Computed values

At the PET-OMat-S (machine-learned potential) level, Fe4PdPt3 (#139) shows a cell volume (Z = 2) of 223.1 Å³ and a volume per atom of 13.94 Å³.
According to r2SCAN, monoclinic Li2SO4 has a unit cell volume (28 atoms) of 326.2 Å³ and a volume per atom of 11.65 Å³.
At the HSE06+D3 level, NaTaI6 (#12) shows a cell volume (16 atoms) of 652.2 Å³ and a volume per atom of 40.76 Å³.
At the TM level, Ca3SeSi2C (#65) shows a cell volume (Z = 2) of 377.9 Å³ and a volume per atom of 27.00 Å³.
According to PBE, Ni2InSb (P21) has a conventional cell volume (Z = 2) of 137.6 Å³.
According to PET-MAD-S 1.6 (machine-learned potential), Cu2ZnSiS2Te2 (C2) has a conventional cell volume (Z = 2) of 349.8 Å³.
At the CHGNet 0.3.0 (machine-learned potential) level, MoGeO4 (I41md) shows a cell volume of 264.5 Å³ and a number of atoms in the cell of 24.
At the PBEsol level, AlHfPtPd (F-43m) shows a volume of the conventional unit cell of 258.3 Å³ and a number of formula units Z of 4.
At the WC level, KYS2 (#166) shows a cell volume V (hexagonal axes) of 301.9 Å³ and a number of atoms in the cell of 12.
According to r2SCAN, BaMn2As2 (I4/mmm) has a unit cell volume (Z = 2) of 233.7 Å³ and a volume per atom of 23.37 Å³.
According to PBE+D3(BJ), 2H-SnS2 (#164) has a volume of the conventional unit cell of 67.28 Å³, a number of formula units Z of 1 and a volume per atom of 22.43 Å³.
At the PET-MAD-S 1.6 (machine-learned potential) level, TiCuAl4 (I4/mmm) shows a unit cell volume (Z = 2) of 220.6 Å³.
According to HSE06, FeCoB2 (Imm2) (remark: doubtful: a missing or small moment may come from starting with too little spin, or none) has a unit-cell volume (8 atoms) of 64.98 Å³ and a volume per atom of 8.122 Å³.
At the PBEsol level, Zn2Si2Bi3Sb (P1) shows a unit cell volume of 234.0 Å³ and a number of formula units Z of 1.
At the r2SCAN level, ScNiAs (#216) shows a cell volume of 194.4 Å³ and a number of formula units Z of 4.
According to OFR2, V2Ni2PtPd (#25) has a conventional cell volume of 75.72 Å³ and a number of formula units Z of 1.